[HSEsol] BaSnS3 (space group Pnma): conventional cell volume = 476.4 Å³, number of atoms in the cell = 20
[DFT-r2SCAN] SrCaZr2O6 (space group Fm-3m): conventional cell volume = 563.5 Å³, number of formula units Z = 4, volume per atom = 14.09 Å³
[DFT (LDA)] Cd₃HgSTe₃ (space group R3m): conventional cell volume (hexagonal axes, 24 atoms) = 728.4 Å³
[DFT-r2SCAN] Li2BeGeO4 (space group I-4): conventional cell volume = 149.0 Å³, number of atoms in the cell = 16
[DFT-HSE06] Hf2CP (space group P63/mmc): conventional cell volume = 121.1 Å³, number of atoms in the cell = 8
[r2SCAN+rVV10] YCI (space group C2/m): conventional cell volume = 294.6 Å³, number of formula units Z = 4, volume per atom = 24.55 Å³
[SevenNet-l3i5 (machine-learned potential)] Mg₂ScNbO₆ (space group P4/mmm): conventional cell volume = 129.0 Å³, number of atoms in the cell = 10
[DFT-r2SCAN] AgAlC₄P₂N₂ (space group Cmm2): conventional cell volume = 548.2 Å³, number of formula units Z = 2
[PET-OMAD-S (machine-learned potential)] fcc Ba: conventional cell volume (4 atoms) = 234.5 Å³
[DFT-PBEsol] BaBePH (space group P3m1): conventional cell volume = 67.34 Å³, number of formula units Z = 1
[PET-MAD-S 1.6 (machine-learned potential)] NaCaLaBr₆ (space group P3): conventional cell volume = 253.4 Å³, number of formula units Z = 1, volume per atom = 28.15 Å³
[PET-OMAD-S (machine-learned potential)] TiAl₇ (space group P2/m): conventional cell volume (Z = 1) = 128.1 Å³